Simulation summary

At the revPBE+D3 level, alpha-VIr in Cmmm shows a conventional cell volume of 105.4 Å³ and a number of formula units Z of 4.